Computed values

At the r2SCAN meta-GGA level, KTlSe3 (Cmc21) shows a mean atomic volume of 30.3 Å³/atom.